DFT results

We ran r2SCAN on ZnRu<sub>2</sub>Nb<sub>2</sub> in #63 and found that its avg. Bader charge (Nb) is 0.92 e, its avg. Bader charge (Ru) is -0.95 e and its avg. Bader charge (Zn) is 0.05 e.

When C<sub>8</sub>H<sub>8</sub>Cl<sub>2</sub>O<sub>6</sub> in #14 is calculated with r²SCAN+rVV10, the avg. Bader charge (C) is 0.47 e, the avg. Bader charge (H) is 0.52 e, the avg. Bader charge (O) is -1.24 e and the avg. Bader charge (Cl) is -0.21 e.

We ran r²SCAN+rVV10 on Ra<sub>2</sub>H<sub>2</sub>S in #164 and found that its avg. Bader charge (Ra) is 1.49 e, its avg. Bader charge (H) is -0.75 e and its avg. Bader charge (S) is -1.48 e.

When In<sub>7</sub>Cu<sub>4</sub>Y<sub>3</sub> in #12 is calculated with r2SCAN, the avg. Bader charge (Y) is 1.62 e, the avg. Bader charge (Cu) is -0.50 e and the avg. Bader charge (In) is -0.41 e.

When ZnPt<sub>2</sub>TiSr in #119 is calculated with r2SCAN, the avg. Bader charge (Sr) is 1.39 e, the avg. Bader charge (Ti) is 1.43 e, the avg. Bader charge (Pt) is -1.53 e and the avg. Bader charge (Zn) is 0.24 e.

We ran r2SCAN on GaAgSc<sub>3</sub> in #63 and found that its avg. Bader charge (Sc) is 1.21 e, its avg. Bader charge (Ag) is -1.60 e and its avg. Bader charge (Ga) is -1.75 e.

We ran r2SCAN on PtRhRu in #44 and found that its avg. Bader charge (Ru) is 0.32 e, its avg. Bader charge (Rh) is 0.02 e and its avg. Bader charge (Pt) is -0.35 e.

When C<sub>12</sub>H<sub>10</sub>Cl<sub>2</sub>N<sub>2</sub>O<sub>2</sub> in #2 is calculated with r²SCAN+rVV10, the avg. Bader charge (C) is 0.31 e, the avg. Bader charge (H) is 0.08 e, the avg. Bader charge (O) is -1.20 e, the avg. Bader charge (N) is -0.82 e and the avg. Bader charge (Cl) is -0.23 e.

We ran r2SCAN on NpCaP<sub>2</sub> in #166 and found that its avg. Bader charge (Ca) is 1.45 e, its avg. Bader charge (Np) is 1.72 e and its avg. Bader charge (P) is -1.59 e.

When PdNi<sub>3</sub>Ti<sub>2</sub>ZrAs<sub>4</sub> in #6 is calculated with r2SCAN, the avg. Bader charge (Zr) is 1.60 e, the avg. Bader charge (Ti) is 1.45 e, the avg. Bader charge (Ni) is -0.19 e, the avg. Bader charge (Pd) is -0.42 e and the avg. Bader charge (As) is -0.88 e.

When Sr2ScIr4Sn3 in P-4m2 is calculated with r2SCAN, the avg. Bader charge (Sr) is 1.41 e, the avg. Bader charge (Sc) is 1.55 e, the avg. Bader charge (Ir) is -1.38 e and the avg. Bader charge (Sn) is 0.38 e.

We ran r2SCAN on Fe<sub>4</sub>ThP<sub>2</sub> in #58 and found that its avg. Bader charge (Th) is 1.76 e, its avg. Bader charge (Fe) is 0.19 e and its avg. Bader charge (P) is -1.25 e.

We ran r²SCAN+rVV10 on SnTlBrF<sub>2</sub> in #11 and found that its avg. Bader charge (Tl) is 0.74 e, its avg. Bader charge (Sn) is 1.53 e, its avg. Bader charge (Br) is -0.67 e and its avg. Bader charge (F) is -0.80 e.

When Cs<sub>3</sub>NaPt<sub>2</sub>(CN)<sub>8</sub>·3H<sub>2</sub>O in #15 is calculated with r²SCAN+rVV10, the avg. Bader charge (H) is 0.60 e.

We ran r2SCAN on BiPd<sub>3</sub>Te in #10 and found that its avg. Bader charge (Pd) is -0.21 e, its avg. Bader charge (Bi) is 0.55 e and its avg. Bader charge (Te) is 0.07 e.

When C<sub>15</sub>H<sub>8</sub>FNO<sub>2</sub> in #2 is calculated with r²SCAN+rVV10, the avg. Bader charge (C) is 0.23 e, the avg. Bader charge (H) is 0.13 e, the avg. Bader charge (O) is -1.20 e, the avg. Bader charge (N) is -1.36 e and the avg. Bader charge (F) is -0.70 e.

We ran r²SCAN+rVV10 on C<sub>14</sub>H<sub>20</sub>BClFeOSn in #2 and found that its avg. Bader charge (Fe) is 0.84 e, its avg. Bader charge (Sn) is 1.78 e, its avg. Bader charge (H) is 0.05 e, its avg. Bader charge (B) is 2.18 e, its avg. Bader charge (C) is -0.27 e and its avg. Bader charge (O) is -1.39 e.

We ran r2SCAN on AgRu<sub>3</sub>Sc<sub>4</sub> in #166 and found that its avg. Bader charge (Sc) is 1.51 e, its avg. Bader charge (Ru) is -1.60 e and its avg. Bader charge (Ag) is -1.21 e.

When GaMo<sub>3</sub>Ti<sub>4</sub> in #47 is calculated with r2SCAN, the avg. Bader charge (Ti) is 1.11 e, the avg. Bader charge (Mo) is -1.12 e and the avg. Bader charge (Ga) is -1.09 e.

We ran r²SCAN+rVV10 on AgBi5Se8 in F-43m and found that its avg. Bader charge (Ag) is 0.40 e, its avg. Bader charge (Bi) is 1.17 e and its avg. Bader charge (Se) is -0.78 e.

We ran r2SCAN on MgY<sub>2</sub>S<sub>4</sub> in #36 and found that its avg. Bader charge (Y) is 2.04 e, its avg. Bader charge (Mg) is 1.71 e and its avg. Bader charge (S) is -1.45 e.

We ran r2SCAN on Sc2CuIn in P4/mmm and found that its avg. Bader charge (Sc) is 1.44 e, its avg. Bader charge (Cu) is -1.58 e and its avg. Bader charge (In) is -1.29 e.

When Zn<sub>4</sub>Fe in #87 is calculated with r2SCAN, the avg. Bader charge (Fe) is 0.05 e and the avg. Bader charge (Zn) is -0.01 e.

When K2Mg3S4 in P2/c is calculated with r²SCAN+rVV10, the avg. Bader charge (K) is 0.84 e, the avg. Bader charge (Mg) is 1.66 e and the avg. Bader charge (S) is -1.67 e.